crystal & space group & system & functional & remark & result \\
\hline
Al$_4$N$_2$PAs & R3m & - & r2SCAN+SOC & - & near-Fermi-level density of states (DOS, window half-width ≈ 0.2 eV) 0.073 states/eV per atom \\
MnGeO$_2$ & Cmc2$_1$ & - & PBEsol+DMFT & - & maximum dynamically screened moment of a d shell in the paramagnetic state 4.772 μ_B; maximum instantaneous local moment of a d shell 4.796 μ_B \\
SnGe$_3$SSe$_3$ & I4mm & - & MACE-MPA-0 (machine-learned potential) & without LO-TO splitting & highest-frequency Γ mode without LO–TO splitting 194 cm^-1 \\
Cs2AlGaC4O12 & P-1 & +2% uniaxial strain along [100] & DFT (PBEsol) & - & photon energy at which the absorption coefficient reaches 10 μm⁻¹ 5.166 eV; optical reflectance for 589 nm light 7.641 %; n at 589 nm 1.764; extinction coefficient κ (λ = 589 nm) 0.000; n at 193 nm 2.128; extinction coefficient κ (λ = 193 nm) 0.544 \\
Sc$_2$Sb & P4/nmm & - & hybrid DFT (HSE06) & - & near-Fermi-level density of states (DOS, window half-width ≈ 0.4 eV) 0.648 states/eV per atom \\
monoclinic Li$_2$SO$_4$ & - & - & hybrid DFT (HSE06) & - & calculated electronic band gap 8.14 eV \\
Ni$_3$Sb$_4$O$_6$F$_6$(100) surface & I$\bar{4}$3m & terminated by a half-occupied layer of O$_2$F$_2$, with 2 Sb beneath, from the bulk band edges & r2SCAN+U & - & surface EA 3.64 eV \\
Bi$_2$SnZr$_6$ & P$\bar{6}$2m & - & DFT (r2SCAN) & metallic, and in good metals electrons carry most of the heat & B/G ratio 2.43; v$_l$ 4.45 km/s; transverse sound velocity 2.30 km/s; average acoustic velocity 2.57 km/s; Debye characteristic temperature 266 K; minimal lattice thermal conductivity (k$_{min}$) 0.61 W/(m·K) \\
VLu$_2$O$_5$ & I$\bar{4}$ & - & r2SCAN+U & - & largest atom-resolved magnetic moment 0.78 μ_B; magnetization 0.12 T; energy advantage of parallel spin alignment over the best alternative arrangement 4 meV per magnetic atom \\
RhPS & Pca2$_1$ & - & r2SCAN+SOC & - & spin splitting of the valence band 38 meV; magnitude of the conduction-band spin splitting 26 meV \\
antiperovskite SnSr$_3$O & - & mobile electrons & HSE06+SOC & - & thermoelectric power at 600 K and a carrier density of 1e+18 cm⁻³ -21 uV/K; thermoelectric power at 600 K and a carrier density of 1e+19 cm⁻³ -113 uV/K; thermoelectric power at 600 K and a carrier density of 1e+20 cm⁻³ -87 uV/K \\
Sc$_3$As$_2$Te & P6$_3$/mmc & - & DFT (r2SCAN) & - & Im ε$_{inter}$ at ħω = 3 eV 13; Im ε$_{inter}$ at ħω = 5 eV 8.7 \\